Computed values

At the r2SCAN level, Mg2Ni3Si2 [Pmma] shows a reflectance at 450 nm of 47 %, a reflectance at 550 nm of 56 %, a reflectance at 633 nm of 60 % and a reflectance at 650 nm of 61 %.
According to r2SCAN, Sr2MgAu2 [C2/m] has a (ρλ)_max (worst transport axis) of 28.0 ×10⁻¹⁶ Ω m².
At the r2SCAN level, Hf4GaC3 [P63/mmc] shows a DOS at EF with SOC of 0.15 per eV per atom.
According to HSE06, Sc3PtAu2 [P4/mmm] has a K0 of 123 GPa.
According to RPBE, the (101) surface of CeCoSi [Pnma] has a RPBE E_ads(N2, molecular) of -0.53 eV.
At the r2SCAN level, Ag5VO4F2 [Amm2] shows an atomic volume of 14.3 Å³ per atom.
According to HSE06, C6H4AgN5 [P-1] has a calculated bandgap of 4.01 eV.
According to HSE06, NiCo4Ge2 [R-3m] (+1.5% equibiaxial strain in (0001)) has a total magnetic moment per atom of 0.94 μ_B/atom.
At the r2SCAN level, MoNi9Sn2 [P4/mmm] shows a (ρλ)_max (worst transport axis) of 21.3 ×10⁻¹⁶ Ω m² and a current spin polarization of 31 %.
According to r2SCAN, CsTlCO3 [C2/m] has a zz component of the C electric-field-gradient tensor in its principal axis system of 2.94 ×10²¹ V/m² and an electric field gradient asymmetry η at the carbon nucleus of 0.26.
At the r2SCAN level, Ba20Al5Ru7O44 [Pm] shows an atomic volume of 15.8 Å³ per atom.
At the r2SCAN level, Ni0.61Zr0.21Hf0.18 glass (remark: a learned potential made the glass) shows a volumetric mass density of 9.749 g/cm³ and an E_form of -0.358 eV per atom.